{"formula": "HfPt4Ni3", "sg": "C2/m", "xc": "r2SCAN+rVV10", "max. atomic spin moment ms [Bohr magnetons]": 0.972}